First-principles data

When Hf₃GeAs₂ in Immm, #71 is calculated with r²SCAN, the shear modulus G is 72.9 GPa, the elastic modulus is 184 GPa, the Poisson's coefficient ν is 0.26, the volumetric mass density is 10.6 g/cm3, the bulk modulus under hydrostatic loading is 130 GPa and the elastic anisotropy index Aᵁ is 1.5.

When MgCa₆Ba in R3̄m, #166 is calculated with r²SCAN, the CIE 1976 lightness is 87, the redness (a*) is 0.00, the CIELAB b* (+ yellow, − blue) is 4 and the colour coordinate C* (CIELAB) is 5.